Computed values

When SnPt2Ca2 (space group Immm) is calculated with r2SCAN, the volume of the unit cell is 225.9 Å³, the number of atoms in the cell is 10 and the volume per atom is 22.59 Å³.

We ran PBEsol on Nb2TaCN2 (space group P-6m2) and found that its volume of the unit cell (6 atoms) is 65.02 Å³.